DFT results

Crystal & Functional & Calculated band gap of LaOBr [eV] \\
\hline
vertical LaOBr/Bi2Se3 heterostructure of monolayers & HSE06 with r2SCAN's spin-orbit shift & 5.54 \\